Simulation summary

At the r2SCAN meta-GGA level, CoPS [P21/c] shows an onset of strong absorption (10 per μm) of 1.595 eV, a reflectance at 589 nm of 46.58 %, a refractive index at 589 nm of 4.769, an extinction coefficient at 589 nm of 1.559, a refractive index at 193 nm of 1.812 and an extinction coefficient at 193 nm of 2.309. According to r2SCAN meta-GGA, Ca2MgSi2Se7 [P-421m] has an onset of strong absorption (10 per μm) of 3.562 eV, a reflectance at 589 nm of 18.30 %, a refractive index at 589 nm of 2.495, an extinction coefficient at 589 nm of 0.000, a refractive index at 193 nm of 2.211 and an extinction coefficient at 193 nm of 1.714. At the HSE06 hybrid DFT level, CdHg2S3 [Cc] shows an onset of strong absorption (10 per μm) of 2.395 eV, a reflectance at 589 nm of 21.78 %, a refractive index at 589 nm of 2.692, an extinction coefficient at 589 nm of 0.368, a refractive index at 193 nm of 2.622 and an extinction coefficient at 193 nm of 1.034. At the HSE06 hybrid DFT level, ilmenite-type ZnSnO3 [R-3] (+2.25% shear strain between [11-20] and [0001]) shows an onset of strong absorption (10 per μm) of 4.552 eV, a reflectance at 589 nm of 10.59 %, a refractive index at 589 nm of 1.965, an extinction coefficient at 589 nm of 0.000, a refractive index at 193 nm of 2.164 and an extinction coefficient at 193 nm of 0.414. At the HSE06 hybrid DFT level, Ca2Ga2O5 [Ima2] (+2.4% uniaxial strain along [010], other dimensions held) shows an onset of strong absorption (10 per μm) of 5.367 eV, a reflectance at 589 nm of 8.945 %, a refractive index at 589 nm of 1.853, an extinction coefficient at 589 nm of 0.000, a refractive index at 193 nm of 2.159 and an extinction coefficient at 193 nm of 0.278. At the HSE06 hybrid DFT level, Ba4GaTaO8 [Cmmm] shows an onset of strong absorption (10 per μm) of 5.664 eV, a reflectance at 589 nm of 11.40 %, a refractive index at 589 nm of 2.020, an extinction coefficient at 589 nm of 0.000, a refractive index at 193 nm of 2.625 and an extinction coefficient at 193 nm of 0.542. At the DFT (PBEsol) level, Cd4Hf3SnO12 [P-1] (+1.5% uniaxial strain along [001]) shows an onset of strong absorption (10 per μm) of 3.591 eV, a reflectance at 589 nm of 17.02 %, a refractive index at 589 nm of 2.404, an extinction coefficient at 589 nm of 0.002, a refractive index at 193 nm of 2.335 and an extinction coefficient at 193 nm of 1.438. At the MS2 level, wurtzite BeO [P63mc] shows an onset of strong absorption (10 per μm) of 8.419 eV, a reflectance at 589 nm of 6.898 %, a refractive index at 589 nm of 1.712, an extinction coefficient at 589 nm of 0.000, a refractive index at 193 nm of 1.855 and an extinction coefficient at 193 nm of 0.000. As measured, BeO (P63mc) has a refractive index of 1.719 (hexagonal, 293 K). According to r2SCAN meta-GGA, Lu2ScAuO6 [P-1] has an onset of strong absorption (10 per μm) of 2.895 eV, a reflectance at 589 nm of 17.84 %, a refractive index at 589 nm of 2.463, an extinction coefficient at 589 nm of 0.000, a refractive index at 193 nm of 2.358 and an extinction coefficient at 193 nm of 1.109. At the DFT (PBEsol) level, YbFCl [P4/nmm] (at 3 GPa) shows an onset of strong absorption (10 per μm) of 7.131 eV, a reflectance at 589 nm of 9.997 %, a refractive index at 589 nm of 1.925, an extinction coefficient at 589 nm of 0.000, a refractive index at 193 nm of 2.347 and an extinction coefficient at 193 nm of 0.013. At the rev-vdW-DF2 level, LaFeO3 [P4mm] shows an onset of strong absorption (10 per μm) of 0.848 eV, a reflectance at 589 nm of 23.87 %, a refractive index at 589 nm of 2.900, an extinction coefficient at 589 nm of 0.162, a refractive index at 193 nm of 2.099 and an extinction coefficient at 193 nm of 0.931.